At the r2SCAN+SOC level, CoNi5Pd12 [Cmmm] shows a spin magnetisation of 0.52 T. At the r2SCAN+SOC level, La2MnIr3Sb4 [P-4m2] shows a spin magnetisation of 0.21 T. According to r2SCAN+SOC, tetragonal HfCo4Zn8 [I4/mmm, #139] has a spin magnetisation of 0.38 T. At the r2SCAN+SOC level, tetragonal TaNiRhGa [I-4m2, #119] shows a spin magnetisation of 0.21 T. According to r2SCAN+SOC, cubic Co3Rh [Pm-3m, #221] has a spin magnetisation of 1.69 T. At the r2SCAN+SOC level, orthorhombic CrNiPd14 [Amm2, #38] shows a spin magnetisation of 0.05 T. According to r2SCAN+SOC, tetragonal V5Ga4 [I4/mmm, #139] has a spin magnetisation of 0.09 T. At the r2SCAN+SOC level, orthorhombic Cr2NiRh6 [Fmmm, #69] shows a spin magnetisation of 0.19 T. At the r2SCAN+SOC level, monoclinic FePt2 [C2/m, #12] shows a spin magnetisation of 1.08 T. According to r2SCAN+SOC, K3Na3MnCl8 [R-3m] has a spin magnetisation of 0.15 T. At the r2SCAN+SOC level, rhombohedral Cr3SnS8 [R-3m, #166] shows a spin magnetisation of 0.31 T. According to r2SCAN+SOC, Mn2Co4Zn3 [P-3m1] has a spin magnetisation of 1.31 T. According to r2SCAN+SOC, orthorhombic MnCo4Ga3 [Pmmm, #47] has a spin magnetisation of 0.63 T. According to r2SCAN+SOC, cubic Mn9Co7 [Pm-3m, #221] has a spin magnetisation of 1.86 T. At the r2SCAN+SOC level, tetragonal Co8Zn [I4/mmm, #139] shows a spin magnetisation of 1.68 T. At the r2SCAN+SOC level, HfCo8Zn3 [P3m1] shows a spin magnetisation of 0.96 T. At the r2SCAN+SOC level, tetragonal MnCu5Sn2 [P4/mmm, #123] shows a spin magnetisation of 0.39 T. At the r2SCAN+SOC level, orthorhombic K2BeVSe4 [Fddd, #70] shows a spin magnetisation of 0.05 T. At the r2SCAN+SOC level, tetragonal FeNi12Al3 [P4/mmm, #123] shows a spin magnetisation of 0.53 T. At the r2SCAN+SOC level, orthorhombic YMgCo2Ni2 [Imm2, #44] shows a spin magnetisation of 0.46 T. At the r2SCAN+SOC level, orthorhombic Sc6Fe2In [Immm, #71] shows a spin magnetisation of 0.08 T. According to r2SCAN+SOC, rhombohedral V3Mo3Al2 [R32, #155] has a spin magnetisation of 0.11 T. At the r2SCAN+SOC level, WFe3Ir4 [C2/m] shows a spin magnetisation of 0.33 T. At the r2SCAN+SOC level, orthorhombic Fe4Ni5Zn [Pmmm, #47] shows a spin magnetisation of 1.49 T.